amorphous Al0.8Ba0.2O1.4/4H-SiC heterojunction by r2SCAN with hybrid band edges (remark: a learned potential made the glass; this method failed a lab check: barrier for electrons) => conduction band offset Ec(insulator) − Ec(semiconductor) 0.839 eV
Rh(111) bonded to LiF(110) (rock salt type) by r2SCAN+rVV10 with HSE06 band edges => Schottky barrier to the conduction band 6.27 eV